Compound, Space group, Method, Result
C2Eu2LuNi7, P6_3/mmc, PBE+U, unit cell volume (Z = 2) 327.1 Å³; volume per atom 13.63 Å³
BiI6In2Na, R3, DFT-PBEsol, unit cell volume (hexagonal axes) 1260 Å³; number of atoms in the cell 30
Ba2O6PbSn, I4/m, SevenNet-l3i5 (machine-learned potential), unit cell volume (20 atoms) 312.2 Å³
BiLa3O3, C2/m, DFT-PBEsol, unit cell volume 611.7 Å³; number of atoms in the cell 28; volume per atom 21.85 Å³
CuLi2InF6, R3, DFT-PBEsol, unit cell volume (hexagonal axes) 338.3 Å³; number of formula units Z 3
AgAlMg2Te4, I-42m, vdW-DF3-opt2, unit cell volume (Z = 2) 515.8 Å³
HfTi3Si4, Pmmm, DFT-PBEsol, unit cell volume 118.8 Å³; number of atoms in the cell 8; volume per atom 14.84 Å³
BeCd4Mg11Te16, I-42m, HSEsol, unit cell volume (64 atoms) 2083 Å³
triuranium silicide, C2/m, DFT-r2SCAN, unit cell volume (Z = 2) 152.4 Å³; volume per atom 19.05 Å³
RhSn3, Cmce, DFT-r2SCAN, unit cell volume (32 atoms) 700.5 Å³
Cs3FO4S, P-43m, DFT-r2SCAN, unit cell volume (9 atoms) 209.2 Å³
beta-nickel monoaluminide, -, DFT-HSE06, unit cell volume 23.49 Å³; number of formula units Z 1